Simulation summary

(1 0 0) half-Heusler RhHfSb surface, terminated by a half layer of Rh over HfSb / r2SCAN / γ_surf: 1.8 J m⁻²
(1 3 1) Fe2ThSiC surface (Cmcm, no. 63) / r2SCAN / γ_surf: 2.1 J m⁻²
Ag2HgSnTe4 (I-42m), (001) surface / r2SCAN / γ_surf: 0.2 J m⁻²
Zn2(SeO3)(SeO4) (P1), (011) surface / r2SCAN / γ_surf: 0.5 J m⁻²
strontium gold arsenide (SrAuAs) (P63/mmc, no. 194), (11-23)-oriented surface / r2SCAN / γ_surf: 0.8 J m⁻²
palladium bismuth arsenide (Pd4BiAs3) (Imm2, no. 44), (1 0 0)-oriented surface, 9.7 Å film / rev-vdW-DF2 (remark: doubtful: it includes the strain energy of another functional's geometry) / γ_surf: 0.9 J m⁻²
ScPdIn2 (C2/m), (110) surface, 6.7 Å film / PET-MAD-S 1.6 (machine-learned potential) / γ_surf: 1.1 J m⁻²
SrGa4O7 (C2/c), (110) surface, ending in GaO over O / r2SCAN / γ_surf: 1.2 J m⁻²
VO (P63/mmc), (10-11) surface / r2SCAN / γ_surf: 1.9 J m⁻²
(1 0 0) WTlSbO6 surface (Ima2, no. 46) / r2SCAN+rVV10 / γ_surf: 1.2 J m⁻²
Ag15Cd4O20 (R3), (01-12) surface / r2SCAN / γ_surf: 0.9 J m⁻²
(1 0 7) intermetallic Fe3Co4 surface (I4/mmm, no. 139) / r2SCAN / γ_surf: 2.7 J m⁻²